Computed values

Vashishta (force field) predicts that zinc-blende InP [F-43m] (-1.5% uniaxial strain along [001]) has an E_strained − E_unstrained of 1.068 meV/atom and a uniaxial stress (+ tensile, − compressive) of -0.887 GPa.

r²SCAN gives ordered Sc₀.₅In₀.₅N [P4/mmm] (-3% equibiaxial strain in (001), other strain components zero) an E_strained − E_unstrained of 37.04 meV/atom and a mean in-plane normal stress in the tension-positive convention of -17.30 GPa.

PET-OMat-S (machine-learned potential) predicts that Cu2O [Pn-3m] (+1.5% biaxial strain in the (001) plane, other dimensions held) has an E_strained − E_unstrained of 3.675 meV/atom and a mean in-plane normal stress in the tension-positive convention of 3.011 GPa.

MACE-MPA-0 (machine-learned potential) gives TaNb6N7 [P-6m2] (+1.2% biaxial strain in the (0001) plane) an E_strained − E_unstrained of 7.529 meV/atom and a mean in-plane normal stress in the tension-positive convention of 9.084 GPa.